Computed values

[DFT-r2SCAN] Li2Zr5N7 (space group C2/m, #12): unit cell volume = 325.4 Å³, number of atoms in the cell = 28, volume per atom = 11.62 Å³
[DFT-PBEsol] TaSbS5 (space group I4mm, #107): volume of the unit cell (14 atoms) = 461.7 Å³, volume per atom = 32.98 Å³
[rev-vdW-DF2] Sn2BiSb3Te8 (space group Cm, #8): cell volume = 923.9 Å³, number of formula units Z = 2, volume per atom = 32.99 Å³
[DFT-r2SCAN] Hf2IrAl5 (space group C2/m, #12): conventional cell volume = 269.1 Å³, number of atoms in the cell = 16, volume per atom = 16.82 Å³
[DFT-r2SCAN] InGa3AsBi3 (space group Pmm2, #25): unit cell volume (Z = 1) = 248.4 Å³
[DFT-r2SCAN] Hg2SiTe4 (space group I-42m, #121): unit-cell volume (Z = 2) = 486.0 Å³
[SevenNet-0 (machine-learned potential)] CsSr2O6I (space group R3): unit cell volume (hexagonal axes) = 553.3 Å³, number of atoms in the cell = 30
[DFT-r2SCAN] MnIr2Al4 (space group R-3m, #166): cell volume (hexagonal axes, Z = 3) = 313.1 Å³
[PET-OMAD-S+D3(BJ) (machine-learned potential)] W2S3Se (space group Pmm2, #25): cell volume V = 205.7 Å³, number of formula units Z = 2, volume per atom = 17.14 Å³
[PBE+D3(BJ)] Ta2WMoS8 (space group Cm, #8): unit cell volume (24 atoms) = 428.2 Å³
[DFT-r2SCAN] PbFePtO6 (space group P-3, #147): cell volume = 218.2 Å³, number of atoms in the cell = 18
[DFT-r2SCAN] Sc5Sn (space group Cmmm, #65): cell volume V = 284.2 Å³, number of atoms in the cell = 12